First-principles data

When potassium tetrabromomercurate (space group #4) is calculated with r²SCAN+rVV10, the modulus of rigidity is 6 GPa and the E is 16 GPa.

We ran r2SCAN on GdNb3Mo2H4 (space group P4/mmm) and found that its calculated density is 8.45 g/cm3, its atomization energy per atom is 4.70 eV per atom and its electronic DOS g(EF) is 0.35 per eV per atom.

We ran HSE06 on KBaBi (space group #194) and found that its calculated VBM–CBM gap is 0.30 eV.

We ran r²SCAN+U on V₃As₄O₁₅ (space group #1) and found that its calculated VBM–CBM gap is 1.56 eV.